Simulation summary

## Ga2Rh3V (space group #123)
r2SCAN results
product of resistivity and electron mean free path along the least favourable axis: 20.6 ×10⁻¹⁶ Ω m²

## RbCrGe2Cl8 (space group P-3)
r2SCAN+U+rVV10 results
electron effective mass m*: 3.60 m₀

## Th3PN3 (space group R3m), temperature: 600, bands: hse06, carriers: holes, doping: 19
AMSET without the carriers' screening of phonons (r2SCAN's bands fitted to HSE06's, with spin-orbit coupling) results
Seebeck coefficient calculated with AMSET at 600 K and a hole concentration of 10¹⁹ cm⁻³: 361 μV/K
AMSET power factor S²σ at optimal hole doping at 600 K: 8.0 μW/(cm K²)
peak thermoelectric power factor (PF) for holes along the most favorable axis calculated with AMSET at 600 K: 11.6 μW/(cm K²)
best-to-worst-axis S²σ ratio at 600 K from AMSET, at the hole concentration that maximises the best-axis S²σ: 14.9
figure of merit zT at 600 K and optimal hole doping, using an assumed value of κ_l: 0.25

## AlAsN2Zr4 (space group #187), constrained to the Ti4AlAsN2 lattice
MS-B86bl results
calculated energy band gap: 0.0 eV